Crystal & Symmetry & System & Functional & Result & measured \\
\hline
C10H8ClMnN3O2 & P-1 & - & r2SCAN+rVV10 & quadrupole coupling size (Cl) 11.9 MHz; highest NQR line (Cl) 5.98 MHz & - \\
Sc3Zr3RhTe2 & P-62m & - & r²SCAN & states at Fermi level with spin-orbit coupling 0.83 per eV per atom & - \\
Ta4RhAu3 & I4/mmm & - & HSE06 & lowest optical phonon at the zone centre (negative if imaginary) 46.21 cm⁻¹ & - \\
Tl$_{2}$RhF$_{6}$ & P$\bar{3}$m1 & - & r²SCAN & volume 16.1 Å³ per atom & - \\
Nd2Co2Al & P4/mbm & - & r²SCAN & shear modulus 25 GPa; Young's modulus 67 GPa & - \\
MgMn2WO6 & P21/c & - & r2SCAN+U & formation energy -2.33 eV per atom & - \\
monoclinic zinc tungstate & - & - & r2SCAN+rVV10 & formation energy -2.18 eV per atom & formation enthalpy = -1273.8 kJ/mol (monoclinic, 298 K) \\
TiTaW$_{6}$ & P4/mmm & - & r²SCAN & states at the Fermi level per eV per atom of its element (Ti 3d) 0.64; states at the Fermi level per eV per atom of its element (Ta 5d) 0.37; states at the Fermi level per eV per atom of its element (W 5d) 0.40 & - \\
monoclinic Y$_6$Au$_2$TeSe$_3$ & C2/m, monoclinic & - & r2SCAN+rVV10 & states at the Fermi level per eV per atom of its element (Y 4d) 0.61; states at the Fermi level per eV per atom of its element (Au 5d) 0.080; states at the Fermi level per eV per atom of its element (Te 5s) 0.003; states at the Fermi level per eV per atom of its element (Te 5p) 0.079; states at the Fermi level per eV per atom of its element (Se 4p) 0.073 & - \\
BaSr2CaSb2O & I4mm & - & r2SCAN+rVV10 & distance to the next valence band 0.00 eV & - \\
Cu$_{2}$TeCl$_{2}$ & P$\bar{1}$ & - & HSE06 & calculated least direct gap 0.56 eV; calculated band gap with spin-orbit coupling 0.47 eV; calculated least direct gap with spin-orbit coupling 0.58 eV & - \\
RbTlPb$_{2}$Cl$_{6}$ & R3 & on the lattice of KTlPb2Cl6 & HSE06 & lowest optical phonon at the zone centre (negative if imaginary) 36.55 cm⁻¹ & - \\